tetragonal SrZnAsF [P4/nmm, no. 129] by PET-OMAD-S (machine-learned potential) => lowest ω_opt(Γ) (< 0 if imaginary) 72.66 1/cm, average linear CTE at 300 K 20.78 ppm/K, macroscopic Grüneisen parameter at 300 K 1.645, constant-pressure heat capacity at 300 K 97.12 J/(mol K), entropy (298.15 K) 139.08 J/(mol K)